Pb6S5 (C2/m)
functional: HSE06 with spin–orbit coupling
undoped conductivity over relaxation time (300 K): 30 ×10¹⁸ per Ω m s
undoped conductivity over relaxation time (600 K): 38 ×10¹⁸ per Ω m s
undoped conductivity over relaxation time (900 K): 48 ×10¹⁸ per Ω m s

Ag2BeGeSe4 (#82)
functional: HSE06 with spin–orbit coupling
undoped conductivity over relaxation time (a, 900 K): 0.00020 ×10¹⁸ per Ω m s
undoped conductivity over relaxation time (c, 900 K): 0.00019 ×10¹⁸ per Ω m s

BaSn2O3 (#15)
functional: r2SCAN with spin–orbit coupling
undoped conductivity over relaxation time (best conducting, 900 K): 0.0039 ×10¹⁸ per Ω m s
undoped conductivity over relaxation time (second, 900 K): 0.0035 ×10¹⁸ per Ω m s
undoped conductivity over relaxation time (third, 900 K): 0.0028 ×10¹⁸ per Ω m s

Ag3NbSe2S2 (#35)
functional: r2SCAN with spin–orbit coupling
undoped conductivity over relaxation time (a, 900 K): 0.00041 ×10¹⁸ per Ω m s
undoped conductivity over relaxation time (b, 900 K): 0.00043 ×10¹⁸ per Ω m s
undoped conductivity over relaxation time (c, 900 K): 0.00038 ×10¹⁸ per Ω m s

AgCuHgSnTe4 (#82)
functional: r2SCAN with spin–orbit coupling
remark: The undoped crystal's own electrons and holes change the coefficient by 10 μV/K or more up to 10²⁰ per cm³ at 300 K, up to 10²⁰ at 600 K and up to 10²⁰ at 900 K, and the second set's often at heavier doping and lower temperature too. Those values, of which some even have their sign reversed, hang on the overlap, and on giving electrons and holes the same relaxation time. r2SCAN can close a real gap. HSE06 gives these bands a gap of 0.11 eV
undoped conductivity over relaxation time (a, 300 K): 7.5 ×10¹⁸ per Ω m s
undoped conductivity over relaxation time (a, 600 K): 9.7 ×10¹⁸ per Ω m s
undoped conductivity over relaxation time (a, 900 K): 13 ×10¹⁸ per Ω m s
undoped conductivity over relaxation time (c, 300 K): 6.7 ×10¹⁸ per Ω m s
undoped conductivity over relaxation time (c, 600 K): 8.6 ×10¹⁸ per Ω m s
undoped conductivity over relaxation time (c, 900 K): 11 ×10¹⁸ per Ω m s

SrNbO2N (#46)
functional: HSE06 with spin–orbit coupling
undoped conductivity over relaxation time (a, 900 K): 0.0067 ×10¹⁸ per Ω m s
undoped conductivity over relaxation time (b, 900 K): 0.0024 ×10¹⁸ per Ω m s
undoped conductivity over relaxation time (c, 900 K): 0.00011 ×10¹⁸ per Ω m s

BaCaMgTe3 (#63)
functional: HSE06 with spin–orbit coupling
undoped conductivity over relaxation time (900 K): 2.5e-05 ×10¹⁸ per Ω m s

HfTi2Ni4Sb4 (#121)
functional: r2SCAN with spin–orbit coupling
remark: The undoped crystal's own electrons and holes change the coefficient by 10 μV/K or more up to 10¹⁸ per cm³ at 600 K and up to 10¹⁹ at 900 K, and the second set's often at heavier doping and lower temperature too. Those values, of which some even have their sign reversed, hang on the gap, and on giving electrons and holes the same relaxation time. HSE06 gives these bands a gap of 0.88 eV
undoped conductivity over relaxation time (600 K): 0.0097 ×10¹⁸ per Ω m s
undoped conductivity over relaxation time (900 K): 0.21 ×10¹⁸ per Ω m s

In3AlSb4 (I-42m)
functional: HSE06 with spin–orbit coupling
undoped conductivity over relaxation time (a, 600 K): 0.0050 ×10¹⁸ per Ω m s
undoped conductivity over relaxation time (a, 900 K): 0.072 ×10¹⁸ per Ω m s
undoped conductivity over relaxation time (c, 600 K): 0.0047 ×10¹⁸ per Ω m s
undoped conductivity over relaxation time (c, 900 K): 0.066 ×10¹⁸ per Ω m s

BiSeI (#62)
functional: HSE06 with spin–orbit coupling
undoped conductivity over relaxation time (900 K): 0.0028 ×10¹⁸ per Ω m s

AgBO2 (#122)
functional: r2SCAN with spin–orbit coupling
undoped conductivity over relaxation time (900 K): 0.00055 ×10¹⁸ per Ω m s

Tb2SnS5 (Pbam)
functional: r2SCAN with spin–orbit coupling
remark: The undoped crystal's own electrons and holes change the coefficient by 10 μV/K or more up to 10¹⁹ per cm³ at 600 K and up to 10²⁰ at 900 K, and the second set's often at heavier doping and lower temperature too. Those values, of which some even have their sign reversed, hang on the gap, and on giving electrons and holes the same relaxation time. r2SCAN usually makes a gap too narrow. In the DFT code and without spin-orbit coupling, HSE06 gives these bands a gap of 0.93 eV
undoped conductivity over relaxation time (a, 300 K): 0.00020 ×10¹⁸ per Ω m s
undoped conductivity over relaxation time (a, 600 K): 0.042 ×10¹⁸ per Ω m s
undoped conductivity over relaxation time (a, 900 K): 0.32 ×10¹⁸ per Ω m s
undoped conductivity over relaxation time (b, 300 K): 0.00028 ×10¹⁸ per Ω m s
undoped conductivity over relaxation time (b, 600 K): 0.073 ×10¹⁸ per Ω m s
undoped conductivity over relaxation time (b, 900 K): 0.61 ×10¹⁸ per Ω m s